Calculated properties

Crystal  Space group  Method  Result
Co$_3$Rh$_2$Pt$_2$  C2/m  r2SCAN  rhodium site moment 0.73 μB; platinum site moment 0.39 μB
CrNi$_{14}$Sb  P4/mmm  r2SCAN  chromium site moment -2.84 μB
Ba2NiPdO5  Cmc21  r2SCAN+U  nickel site moment 1.67 μB; palladium site moment 0.14 μB
EuSi(PO$_4$)$_2$  C2/m  r2SCAN  europium site moment 6.83 μB
RbBe$_2$PuCl$_8$  R$\bar{3}$  r2SCAN+U  plutonium site moment 4.74 μB
Cr$_5$B$_2$P  I4/mcm  r2SCAN  boron site moment -0.07 μB; phosphorus site moment -0.06 μB
CoNi$_9$Pt$_2$  P4/mmm  r2SCAN  cobalt site moment 2.10 μB; platinum site moment 0.33 μB
MnFe$_3$  P6$_3$/mmc  r2SCAN  manganese site moment -3.83 μB; iron site moment 2.40 μB
RbAgPuCl$_6$  P$\bar{3}$1c  r2SCAN+U  plutonium site moment 3.89 μB
CsMgTiF6  Imma  r2SCAN+U  titanium site moment 0.72 μB
KEuHgBi  F$\bar{4}$3m  r2SCAN+rVV10  europium site moment 6.94 μB; bismuth site moment -0.08 μB
HfTiMn2  P4/mmm  r2SCAN  hafnium site moment -0.50 μB; titanium site moment -1.10 μB; manganese site moment 3.11 μB
C$_5$H$_8$CuO$_5$  P2$_1$/c  r2SCAN+rVV10  copper site moment 0.70 μB
Y-type hexaferrite BaZnFe$_6$O$_{11}$  -  r2SCAN+U  zinc site moment 0.03 μB
Mg$_2$Mn$_3$VS$_8$  C2/m  r2SCAN  vanadium site moment 1.64 μB
Ni$_2$Pd$_3$Cu  P4/mmm  r2SCAN  nickel site moment 1.00 μB
CrAmI$_6$  C2/m  r2SCAN+U+rVV10  chromium site moment 3.26 μB; americium site moment 6.06 μB
Fr$_2$AmF$_6$  P$\bar{3}$m1  r2SCAN  americium site moment 4.49 μB
C$_{16}$H$_{18}$CuN$_4$O$_{12}$  P$\bar{1}$  r2SCAN+rVV10  copper site moment 0.70 μB
Cr2Co3Ir3  P-6m2  r2SCAN  cobalt site moment 1.92 μB; iridium site moment 0.51 μB
BaSr$_2$CaAg  P4/mmm  r2SCAN  barium site moment 0.10 μB
Li2CeAcSe4  P2/m  r2SCAN+rVV10  cerium site moment 1.01 μB
LiSrMnCl$_6$  C2  r2SCAN+U+rVV10  manganese site moment 3.80 μB
Ra2NiPuO6  Fm-3m  r2SCAN+U  nickel site moment 1.65 μB; plutonium site moment 2.23 μB; oxygen site moment -0.05 μB